{"formula": "Ca2YRh9", "sg": "R-3m", "xc": "DFT (r2SCAN)", "resistivity times mean free path along worst axis [×10⁻¹⁶ Ω m²]": 26.6}
{"formula": "PdCu4Zn", "sg": "C2/m", "xc": "DFT (r2SCAN)", "resistivity times mean free path along worst axis [×10⁻¹⁶ Ω m²]": 13.6}
{"formula": "Sr8SbAs5", "sg": "I-4", "xc": "r2SCAN+rVV10", "resistivity times mean free path along worst axis [×10⁻¹⁶ Ω m²]": 38.5}
{"formula": "Ba5Au2Ga2", "sg": "Cmce", "xc": "DFT (r2SCAN)", "resistivity times mean free path along worst axis [×10⁻¹⁶ Ω m²]": 50.4}
{"formula": "Y2ScAs3", "sg": "P-3m1", "xc": "DFT (r2SCAN)", "resistivity times mean free path along worst axis [×10⁻¹⁶ Ω m²]": 76.5}
{"formula": "La2GaSi3", "sg": "Imm2", "xc": "DFT (r2SCAN)", "resistivity times mean free path along worst axis [×10⁻¹⁶ Ω m²]": 22.3}